| Crystal | Space group | Theory | Volume of the conventional unit cell (22 atoms) [Å³] |
|---|---|---|---|
| Y3Cu4Si4 | Immm | DFT-PBE | 372.7 |